Calculated properties

rhombohedral Ba₂AsBr (R-3m) / EV93 / mean electron effective mass: 0.53 m_e
trigonal MnNaFr₂H₆ (P-3m1) / r²SCAN / mean electron effective mass: 1.60 m_e
rhombohedral GaAl₆P₄As₃ (R3m) / r²SCAN / mean electron effective mass: 0.34 m_e
Dy2NpN4 (Pbam) / r²SCAN / mean electron effective mass: 1.30 m_e